Computed values

BaLaZnRuO6 [I-4]
functional: r²SCAN
magnetization M: 0.00 μB per atom

Ga5Al3Te3Se5 [P3m1], +2.4% shear strain between [11-20] and [1-100]
functional: rev-vdW-DF2
conduction-band effective mass: 0.12 m_0

Ni15Ge4Si [P4/mmm]
functional: r²SCAN
E_f: -0.28 eV/atom

Nb2Ge [Pnma]
functional: r²SCAN
volume: 17.1 Å³ per atom

Rh4Ge3P [Pm]
functional: r²SCAN
unscreened free-carrier plasma energy ħω_p: 3.42 eV
minimum unscreened plasma energy over polarizations: 1.74 eV
energy of the lowest plasmon mode: 20.31 eV
solar absorptivity of the opaque material: 52 %
luminous transmittance of a 10 nm thick film: 20 %
hyperbolic window width: 0.30 eV

LiSnS2 [R-3m]
functional: r²SCAN
E_f: -0.81 eV/atom

C14H14CuN4O8 [P-1], (01-1) surface plane, H termination above H (out of CH), C (out of CH), O, H (out of CH), CN, C (out of CH) and CH
functional: r²SCAN+rVV10
mean in-plane tensile surface stress: 0.1 N/m

hcp Cd, at 6 GPa
functional: HSE
calculated bandgap energy: 0.00 eV
experiment: Cd (P63/mmc) at ambient pressure: band gap 0 eV (a metal, no gap)

Mn4FeGe3 [P-31m]
functional: r²SCAN
volume: 13.9 Å³ per atom

SrCaAuBi [F-43m]
functional: HSE
calculated Eg (direct): 0.43 eV
calculated fundamental gap including spin–orbit effects: 0.17 eV
calculated lowest direct energy gap with spin–orbit effects: 0.17 eV

RbSc(SeO3)2 [P6_3mc]
functional: rVV10
E_f: -1.86 eV/atom

Sr2Pb2ErCu3O8 [P4/mmm]
functional: HSE
remark: 4f levels left out
calculated bandgap energy: 2.20 eV

Fm-3m ZrO2(111) on P-3m1 MgO2H2(0001)
functional: r²SCAN+rVV10 with HSE06 band edges
ΔEv (ZrO2 relative to MgO2H2): -1.72 eV
ΔEc (ZrO2 relative to MgO2H2): -3.27 eV

MgAg(100) (Pm-3m) grown on ZrSiO4(110) (I4_1/amd)
functional: r²SCAN+rVV10
remark: this method failed a lab check: work of separation
interface separation energy: 1.02 J/m^2

C16H13Cl2FN2OS [P-1]
functional: r²SCAN+rVV10
conduction-band effective mass: 23.00 m_0

Cd2UOsO8 [Cmmm]
functional: HSE
calculated Eg (direct): 1.55 eV
calculated fundamental gap including spin–orbit effects: 1.44 eV
calculated lowest direct energy gap with spin–orbit effects: 1.58 eV